First-principles data

At the r²SCAN level, Au₃SnBi (space group P2₁/c) shows an energy above the hull (EAH) of 58 meV per atom, a cohesive energy per atom of 3.16 eV/atom, a DOS at the Fermi level of 0.37 per eV per atom, an unrenormalized Sommerfeld coefficient γ_0 of 4.40 mJ/(mol K²), a mass per unit volume of 13.28 g cm⁻³ and a SOC-corrected formation energy of 0.024 eV/atom.
According to PBEsol+DMFT, CoNi₂Pd₂ (space group I4/mmm) has a Sommerfeld coefficient γ of 127.00 mJ/(mol K²).
According to r²SCAN, quasi-harmonic to first order, at constant pressure, with the electrons' part, if any, Ta₅Ga₂C₃ (space group R3̄m) has a heat capacity at constant pressure at 300 K (r2SCAN) of 207 J/(mol K).
At the r²SCAN level, Ba₂AuAl₂ (space group C2/c) shows an energy above the hull (EAH) of 100 meV per atom, a cohesive energy per atom of 3.36 eV/atom, a DOS at the Fermi level of 0.59 per eV per atom, an unrenormalized Sommerfeld coefficient γ_0 of 7.00 mJ/(mol K²), a mass per unit volume of 5.64 g cm⁻³ and a SOC-corrected formation energy of -0.441 eV/atom.
At the r²SCAN level, LaRhSi (space group Pnma) shows an energy above the hull (EAH) of 77 meV per atom, a cohesive energy per atom of 5.66 eV/atom, a DOS at the Fermi level of 0.22 per eV per atom, an unrenormalized Sommerfeld coefficient γ_0 of 1.59 mJ/(mol K²) and a mass per unit volume of 7.65 g cm⁻³.
According to r²SCAN, Li₄Ca(BO₃)₂ (space group Pnnm) has a vib. entropy (50 K) of 6 J/(mol K), a vib. entropy (100 K) of 34 J/(mol K), a vib. entropy (200 K) of 110 J/(mol K), a vib. entropy (298 K) of 185 J/(mol K), a vib. entropy (600 K) of 358 J/(mol K) and a vib. entropy (1000 K) of 508 J/(mol K).
At the PBEsol+DMFT level, Ta₃W₂Mo (space group P3m1) shows a Sommerfeld coefficient γ of 10.080 mJ/(mol K²).
At the r²SCAN level, WH (space group P6₃/mmc) shows an energy above the hull (EAH) of 191 meV per atom, a cohesive energy per atom of 4.96 eV/atom, a DOS at the Fermi level of 0.29 per eV per atom, an unrenormalized Sommerfeld coefficient γ_0 of 1.38 mJ/(mol K²), a mass per unit volume of 17.48 g cm⁻³ and a SOC-corrected formation energy of 0.198 eV/atom.
At the r²SCAN level, SrAg₄Bi₂ (space group R3̄m) shows an energy above the hull (EAH) of 61 meV per atom, a cohesive energy per atom of 2.80 eV/atom, a DOS at the Fermi level of 0.15 per eV per atom, an unrenormalized Sommerfeld coefficient γ_0 of 2.45 mJ/(mol K²), a mass per unit volume of 9.00 g cm⁻³ and a SOC-corrected formation energy of -0.235 eV/atom.
According to PBEsol+DMFT, Co₄Pt₆Ni₂CuAu₃ (space group P1) has a Sommerfeld coefficient γ of 313.4 mJ/(mol K²).
According to r²SCAN, Hf₂Ti₄C₃P₃ (space group C2/c) has an energy above the hull (EAH) of 50 meV per atom, a cohesive energy per atom of 6.51 eV/atom, a DOS at the Fermi level of 0.55 per eV per atom, an unrenormalized Sommerfeld coefficient γ_0 of 15.5 mJ/(mol K²), a mass per unit volume of 6.95 g cm⁻³ and a SOC-corrected formation energy of -1.138 eV/atom.
According to PBEsol+DMFT, TiPdSi (space group Pnma) has a Sommerfeld coefficient γ of 0.990 mJ/(mol K²).
At the PBEsol+DMFT level, NbW₅ (space group C2/m) shows a Sommerfeld coefficient γ of 5.970 mJ/(mol K²).
According to r²SCAN, CuGe₁₃Si₁₇P (space group Pm) has an energy above the hull (EAH) of 47 meV per atom, a cohesive energy per atom of 4.26 eV/atom, a DOS at the Fermi level of 0.07 per eV per atom, an unrenormalized Sommerfeld coefficient γ_0 of 5.4 mJ/(mol K²) and a mass per unit volume of 3.77 g cm⁻³.
At the PBEsol+DMFT level, TiTaSe₄ (space group C2/m) shows a Sommerfeld coefficient γ of 6.834 mJ/(mol K²).
At the r²SCAN level, SrPdAuSi₂ (space group I4̄m2) shows an energy above the hull (EAH) of 19 meV per atom, a cohesive energy per atom of 4.37 eV/atom, a DOS at the Fermi level of 0.41 per eV per atom, an unrenormalized Sommerfeld coefficient γ_0 of 4.85 mJ/(mol K²), a mass per unit volume of 7.77 g cm⁻³ and a SOC-corrected formation energy of -0.653 eV/atom.